Calculated properties

Q: What does r2SCAN+rVV10 give for TlInSn2Br6 (R3)?
A: The Vzz(Tl) is 2.46 ×10²¹ V/m², the quadrupole asymmetry parameter for thallium is 0.00, the Vzz(In) is -1.46 ×10²¹ V/m², the quadrupole asymmetry parameter for indium is 0.00, the size of the In NMR quadrupolar coupling CQ is 27.3 MHz and the maximum indium nuclear quadrupole resonance (NQR) frequency is 4.54 MHz.

Task: estimate the r2SCAN+U result for NiRhF6 (P312).
Answer: minimum rhodium–fluorine bond distance d_min 1.92 Å and minimum nickel–fluorine bond distance d_min 2.00 Å

Task: estimate the r²SCAN result for FeNi (I41/amd).
Answer: average QTAIM atomic volume of Fe 10.8 Å³ and average QTAIM atomic volume of Ni 11.8 Å³

Task: estimate the r2SCAN + SOC result for HgWO4 (C2/c).
Answer: r2SCAN+SOC band gap 2.67 eV

Task: estimate the r²SCAN result for Y2MnCoSi2 (P-4m2).
Answer: interband part of Im ε(ω) at a photon energy of 3 eV 12 and interband part of Im ε(ω) at a photon energy of 5 eV 7.8

Q: What does r2SCAN+rVV10 shifted to the HSE06 gap give for LaPtCl (R-3m)?
A: The long-wavelength index of refraction is 3.45, the electronic dielectric constant is 11.9, the real refractive index (589 nm) is 3.94, the static electronic birefringence is 0.957, the birefringence at 589 nm is 1.081 and the direct-transition absorption onset at α = 1 × 10⁴ cm⁻¹ is 1.78 eV.

Task: estimate the HSE result for TaNi6Cd (P4/mmm) (under biaxial strain of -1% in the (001) plane).
Answer: computed Eg 0.00 eV

Q: What does r2SCAN+rVV10 give for PtVSe4 (Cm)?
A: The effective electron mass at 2° to the c direction is 0.51 m0, the me* along b is 0.85 m0 and the effective mass of conduction electrons along a direction inclined 2° to the reciprocal lattice vector a* is 7.7 m0.

Task: estimate the r²SCAN result for TiVPt2 (P4/mmm).
Answer: avg. spin mag. moment per V (own + induced) 2.14 μB

Task: estimate the HSE06 + SOC result for the InxAl1−xSb (x = 0.375)/InxAl1−xAs (x = 0.8125) interface grown on GaSb(001).
Answer: CBO (In0.8125Al0.1875As − In0.375Al0.625Sb) -1.156 eV, VBO (In0.375Al0.625Sb − In0.8125Al0.1875As) 0.524 eV, computed band gap of In0.375Al0.625Sb 1.180 eV and computed band gap of In0.8125Al0.1875As 0.548 eV

Task: estimate the r²SCAN result for Cu2HgGeTe2Se2 (C2).
Answer: bulk modulus B0 57 GPa

Q: What does r2SCAN with HSE06 band edges give for Mg incorporated on the Cu sublattice in CuScHfSe4 (Imma) (remark: further charges may be stable)?
A: The transition level ε(+/0) measured from the VBM is 0.58 eV and the transition level ε(+/0) measured down from the CBM is 0.01 eV.

Q: What does r²SCAN give for Zr2Ni4ZnAl (P-3m1)?
A: The Vzz(Zr) is -5.77 ×10²¹ V/m², the quadrupole asymmetry parameter for zirconium is 0.00, the size of the Zr NMR quadrupolar coupling CQ is 24.6 MHz, the maximum zirconium nuclear quadrupole resonance (NQR) frequency is 7.37 MHz, the Vzz(Zn) is 6.99 ×10²¹ V/m² and the quadrupole asymmetry parameter for zinc is 0.00.

Task: estimate the r2SCAN0+SOC result for Rb2ZnSe2 (Ibam).
Answer: mean atomic volume 32.1 Å3/atom

Q: What does PBEsol+U give for Y2V2O7 (Fd-3m) (remark: without LO-TO splitting)?
A: The highest phonon wavenumber at q = 0 (without LO–TO splitting) is 736 cm-1.

Task: estimate the r2SCAN+U result for CaNi2F6 (P-31m).
Answer: average on-site force constant of Ca 140 N/m, average on-site force constant of Ni 248 N/m and average on-site force constant of F 115 N/m